According to r2SCAN, against HSE06's band edges, the point defect Va<sub>O</sub> in calcium-ferrite-type CaGa<sub>2</sub>O<sub>4</sub> has a depth of the V_O donor level below the conduction band edge of 1.56 eV and a deepest defect transition level, from the nearer of the VBM and CBM of 1.56 eV.
According to r²SCAN, the (111) surface of Ti<sub>6</sub>Rh<sub>7</sub>Al<sub>16</sub> [Fm-3m] (terminated by 3 Ti, with 3 Al beneath) has an electron work function of 4.02 eV.
According to rev-vdW-DF2, BiSbOS<sub>2</sub> [Ima2] (in the YBiOS<sub>2</sub> lattice) has a calculated direct band gap of 1.220 eV.
According to r2SCAN+U, Li2AgPuCl6 [R3] has a saturation magnetisation μ_0M_s of 0.25 T.
According to r²SCAN, Ca3Al2Ge2 [Immm] has an electron occupation of the 3p subshell per aluminum atom of 2.6, a centre of gravity of the occupied Al 3p states with respect to the Fermi energy of -2.86 eV, an electron occupation of the 4s subshell per germanium atom of 1.5, a centre of gravity of the occupied Ge 4s states with respect to the Fermi energy of -8.61 eV, an electron occupation of the 4p subshell per germanium atom of 3.8 and a centre of gravity of the occupied Ge 4p states with respect to the Fermi energy of -2.28 eV.
According to HSE, Gd6BiO12 [R-3] has a calculated band gap of 0.00 eV.
According to r²SCAN, Cs<sub>3</sub>AuSn<sub>4</sub> [Pmmn] has an electron occupation of the 5p subshell per cesium atom of 6.0, a centroid of the occupied Cs 5p PDOS (E<sub>VBM</sub> = 0) of -9.61 eV, an electron occupation of the 5d subshell per gold atom of 9.7, a centroid of the occupied Au 5d PDOS (E<sub>VBM</sub> = 0) of -3.83 eV, an electron occupation of the 5s subshell per tin atom of 1.6 and a centroid of the occupied Sn 5s PDOS (E<sub>VBM</sub> = 0) of -6.09 eV.
According to r²SCAN, SrCuIn5 [P4/mmm] (remark: metallic, and in good metals electrons carry most of the heat) has a Pugh ratio (K/G) of 2.94, a longitudinal wave velocity of 3.14 km s⁻¹, a transverse acoustic velocity of 1.52 km s⁻¹, an average elastic wave velocity v<sub>m</sub> of 1.71 km s⁻¹, a characteristic Debye temperature Θ of 174 K and a κ<sub>min</sub> of 0.40 W m⁻¹ K⁻¹.
At the r2SCAN+rVV10 level, Nd2O2S [P-3m1] shows a D<sub>calc</sub> of 6.33 g/cm^3 and a decomposition energy (negative if stable) of -128 meV per atom. Experimentally, it has a density of 6.22 g/cm³.
According to r²SCAN, MnNiAs [P4/nmm] has a largest atom-resolved magnetic moment of 3.79 Bohr magnetons, a saturation magnetisation μ_0M_s of 0.00 T, an absolute DOS spin polarization at E<sub>F</sub> of 0.00 % and a min(E<sub>non</sub>-FM) − E<sub>FM</sub> of -51 meV per magnetic atom.
According to r2SCAN+rVV10, Hg<sub>3</sub>SeS<sub>2</sub> [Cmc2<sub>1</sub>] has a volume-specific absorption cross-section σ<sub>abs</sub>/V of a small sphere in H₂O (400–700 nm) of 7.1 μm²/μm³ and a volume-specific absorption cross-section σ<sub>abs</sub>/V of a small sphere in H₂O (700–1350 nm) of 3.0 μm²/μm³.
At the r²SCAN level, CaSnN2 [R-3m] shows an in-plane (ab) hole effective mass of 0.89 m0 and a m<sub>h</sub>* along c of 0.64 m0.